## spinel Fe2MgO4
r²SCAN results
volume of the unit cell: 602.0 Å³
number of atoms in the cell: 56